First-principles data

Formula & Symmetry & Method & Result \\
\hline
ordered Al$_{0.5}$In$_{0.5}$N & Pmc2$_1$, #26 & GGA-PBEsol & unit cell volume 102.0 Å³; number of atoms in the cell 8 \\
Zn$_2$Au$_2$La & I4/mmm, #139 & HSE & volume of the conventional unit cell 212.5 Å³; number of atoms in the cell 10 \\
ordered GaP$_{0.5}$As$_{0.25}$Sb$_{0.25}$ & P3m1, #156 & GFN1-xTB (tight binding) & unit cell volume (8 atoms) 194.7 Å³ \\
Tc$_2$Cu$_2$La$_2$Ba$_2$O$_{11}$ & P4/mmm, #123 & r²SCAN+rVV10 & unit cell volume (19 atoms) 247.8 Å³; volume per atom 13.04 Å³ \\
W$_2$Nb$_2$S$_7$Se & P3m1, #156 & GFN1-xTB (tight binding) & volume of the unit cell 201.7 Å³; number of formula units Z 1 \\
tetragonal PbTiO3 & P4mm & HSEsol & cell volume V (5 atoms) 63.30 Å³ \\
IrF$_2$I$_2$ & Cmmm, #65 & r²SCAN+rVV10 & volume of the unit cell 200.3 Å³; number of formula units Z 2 \\
ilmenite silver antimonate & - & SevenNet-0+D3(BJ) (machine-learned potential) & volume of the conventional unit cell (hexagonal axes, 30 atoms) 418.0 Å³ \\